According to r²SCAN, YMo6Se4S4 in P1 has a unit cell volume of 297.1 Å³, a number of formula units Z of 1 and a volume per atom of 19.81 Å³. According to r²SCAN, TiTe in P6$_3$/mmc, hexagonal has a unit cell volume (Z = 2) of 92.72 Å³. According to GGA-PBE, ScInN$_2$ in R-3m, rhombohedral has a unit cell volume (hexagonal axes) of 294.6 Å³, a number of atoms in the cell of 24 and a volume per atom of 12.27 Å³. At the DFT-LDA level, Pd$_8$SnPb$_3$Ge$_4$ in Cm, monoclinic shows a unit cell volume of 563.3 Å³ and a number of formula units Z of 2. At the GGA-PBEsol level, AlAg in P4/mmm, tetragonal shows a unit cell volume of 97.78 Å³ and a number of formula units Z of 3. At the GGA-PBEsol level, CrHfF$_6$ in I4/mmm, tetragonal shows a unit cell volume (16 atoms) of 271.3 Å³. At the GGA-PBE level, Zn$_3$In$_2$S$_6$ in P3m1, trigonal shows a unit cell volume (Z = 1) of 245.1 Å³ and a volume per atom of 22.28 Å³. At the SevenNet-l3i5 (machine-learned potential) level, Al$_2$Si$_2$O$_7$ in P2$_1$/c, monoclinic shows a unit cell volume of 236.3 Å³ and a number of atoms in the cell of 22. At the r2SCAN+D3(BJ) level, SiGeS2 in Cm shows a unit cell volume of 183.6 Å³ and a number of atoms in the cell of 8. According to PET-OMat-S (machine-learned potential), BaTi$_3$O$_6$ in P4/mmm, tetragonal has a unit cell volume (Z = 1) of 122.2 Å³. At the BLYP level, TaAlF$_5$ in C2/m, monoclinic shows a unit cell volume (14 atoms) of 184.6 Å³. According to GGA-PBE, WNbAl10 in P312 has a unit cell volume (Z = 1) of 190.7 Å³. According to r²SCAN, Y$_3$Cu$_2$Ga in P-3m1, trigonal has a unit cell volume of 258.6 Å³ and a number of formula units Z of 2. At the r²SCAN level, YTh$_3$As$_4$ in Pm-3m, cubic shows a unit cell volume of 213.1 Å³ and a number of formula units Z of 1. According to GGA-PBEsol, Fe3Ir4Si in I4/mmm has a unit cell volume (Z = 2) of 205.9 Å³. According to DFT-LDA, α-Zr in P6$_3$/mmc, hexagonal has a unit cell volume of 43.67 Å³ and a number of atoms in the cell of 2.